| Formula | Space group | Functional | Undoped Seebeck coefficient (best conducting, 600 K) [μV/K] | Undoped Seebeck coefficient (best conducting, 900 K) [μV/K] | Undoped Seebeck coefficient (second, 600 K) [μV/K] | Undoped Seebeck coefficient (second, 900 K) [μV/K] |
|---|---|---|---|---|---|---|
| As2Se2S | No. 12 | HSE06 + SOC | -786 | -533 | -299 | -213 |